Computed values

| Compound | Symmetry | System | Method | Remark | Result |
|---|---|---|---|---|---|
| BaScAgSe3 | P2_1/m | -1.6% biaxial strain parallel to (001) | DFT-r2SCAN | - | a 8.207 Å; length of lattice vector b 4.088 Å; cell length c 9.645 Å; density 5.675 g/cc; mean nearest-neighbour distance 2.758 Å; d_min(Ba–first shell) 3.226 Å |
| TbPO4 | I41/amd | C on O's site | r2SCAN with HSE06 band edges | further charges may be stable | ZPL (h⁺ capture at q = -1) 4.18 eV; E_rel (h⁺ capture at q = -1) 1.07 eV; average vibrational quantum for hole capture by a center of charge -1 82 meV; lower bound on the Huang–Rhys factor S for hole capture in charge state -1 13.0; ΔE_b (classical, nonradiative hole capture, q = -1) 2.28 eV; emission maximum assuming radiative hole capture by a center of charge -1 3.12 eV |
| Ag5(PO4)Se | P4/nmm | - | DFT-r2SCAN | - | √⟨u²⟩ per Cartesian component for Ag at 298 K 0.134 Å; √⟨u²⟩ per Cartesian component for P at 298 K 0.091 Å; √⟨u²⟩ per Cartesian component for O at 298 K 0.111 Å; √⟨u²⟩ per Cartesian component for Se at 298 K 0.107 Å |
| ZrTi2Co6Sn3 | Immm | - | DFT-r2SCAN | - | V/N 14.4 Å³/atom |